Calculated properties

r2SCAN meta-GGA predicts that Gd₂Bi₂O₇ in Fd-3m has a site-averaged Gd spin moment (incl. induced contributions) of 6.48 Bohr magnetons. r²SCAN+U predicts that Ba2La2NiTe2O12 in R-3 has a site-averaged Ni spin moment (incl. induced contributions) of 2 Bohr magnetons. r²SCAN+rVV10 predicts that BaZnMnTe₃ in Cmcm has a site-averaged Mn spin moment (incl. induced contributions) of 5 Bohr magnetons. r²SCAN+U predicts that cubic Cu₃B₇O₁₃I boracite has a site-averaged Cu spin moment (incl. induced contributions) of 1 Bohr magnetons. r²SCAN+U gives FeNbO₃F in P2₁/m a site-averaged Fe spin moment (incl. induced contributions) of 4 Bohr magnetons. r²SCAN+U predicts that Ra₂MnSi₂O₇ in P-42₁m has a site-averaged Mn spin moment (incl. induced contributions) of 5 Bohr magnetons. r²SCAN+U gives Cu3Cr(PO4)4 in Pm a site-averaged Cr spin moment (incl. induced contributions) of 2 Bohr magnetons. r2SCAN meta-GGA gives CoNi₅Ir₆ in Immm a site-averaged Co spin moment (incl. induced contributions) of 1.9 Bohr magnetons. r2SCAN meta-GGA gives V₆CoAu in Pm-3 a site-averaged V spin moment (incl. induced contributions) of 0.65 Bohr magnetons and a site-averaged Co spin moment (incl. induced contributions) of 0.88 Bohr magnetons. r2SCAN meta-GGA gives VPdPt in Imm2 (remark: With all its spins parallel, the crystal lies 73 meV per spin above this order in r2SCAN, which is far less than in the model. So its spins don't follow the model, and none of these values can be relied on) a site-averaged V spin moment (incl. induced contributions) of 1.25 Bohr magnetons. r2SCAN meta-GGA gives KTl₃Mn₂Cl₉ in P-3m1 a site-averaged Mn spin moment (incl. induced contributions) of 4.49 Bohr magnetons. r²SCAN+U predicts that SrEuBr₄ in P2/m has a site-averaged Eu spin moment (incl. induced contributions) of 6.97 Bohr magnetons. r²SCAN+rVV10 gives TlGdS₂ in R-3m a site-averaged Gd spin moment (incl. induced contributions) of 7 Bohr magnetons. r²SCAN+U predicts that KTiVF₆ in C2/c has a site-averaged Ti spin moment (incl. induced contributions) of 1 Bohr magnetons and a site-averaged V spin moment (incl. induced contributions) of 3 Bohr magnetons. r2SCAN meta-GGA gives Cs4RhO5 in I4 a site-averaged Rh spin moment (incl. induced contributions) of 3 Bohr magnetons.